At the r2SCAN level, tetragonal yttrium dicarbide [I4/mmm, No. 139] (-3% uniaxial strain along [001], other dimensions held) (remark: without LO-TO splitting) shows a top zone-centre optical mode of 1743 cm^-1.

At the G0W0 with spin-orbit coupling level, SrGa2AsH2 [P1] shows a computed band gap of 1.39 eV.

At the r2SCAN level, rhombohedral K2Co(CO3)2 [R-3m, No. 166] shows an E_f of -1.66 eV atom⁻¹.

According to the free ion's multiplets, rhombohedral EuSiF6 [R-3m, No. 166] has a theoretical free-ion effective moment per f ion at 300 K of 7.9 μ_B.